[r²SCAN] Cu2Mg(PO4)2 [P1]: u_rms(Cu) along a at 298 K = 0.088 angstrom, rms displacement of Cu along the b axis at 298 K = 0.095 angstrom, square root of the c-axis mean-square displacement (MSD) of Cu at 298 K = 0.084 angstrom, u_rms(Mg) along a at 298 K = 0.091 angstrom, rms displacement of Mg along the b axis at 298 K = 0.086 angstrom, square root of the c-axis mean-square displacement (MSD) of Mg at 298 K = 0.074 angstrom
[r²SCAN] Bi₂PtRuZr₂ [I-42d]: square root of the c-axis mean-square displacement (MSD) of Bi at 298 K = 0.069 angstrom, rms vibrational amplitude of bismuth in a direction perpendicular to c at 298 K = 0.069 angstrom
[r²SCAN] TlAsF₆ [R-3]: square root of the c-axis mean-square displacement (MSD) of Tl at 298 K = 0.187 angstrom, rms vibrational amplitude of thallium in a direction perpendicular to c at 298 K = 0.181 angstrom, square root of the c-axis mean-square displacement (MSD) of As at 298 K = 0.168 angstrom, rms vibrational amplitude of arsenic in a direction perpendicular to c at 298 K = 0.130 angstrom, square root of the c-axis mean-square displacement (MSD) of F at 298 K = 0.217 angstrom, rms vibrational amplitude of fluorine in a direction perpendicular to c at 298 K = 0.179 angstrom
[r2SCAN+rVV10] Sc₅RbTe₈ [C2/m]: u_rms(Te) along a at 298 K = 0.103 angstrom, rms displacement of Te along the b axis at 298 K = 0.099 angstrom, square root of the c-axis mean-square displacement (MSD) of Te at 298 K = 0.104 angstrom